Calculated properties

crystal & symmetry & functional & total magnetization [μB per formula unit] \\
\hline
CsAgCdSe$_2$ & Cmme & r2SCAN+rVV10 & 0.00 \\
Rb2PtO2 & I4/mmm & r²SCAN & 0.00 \\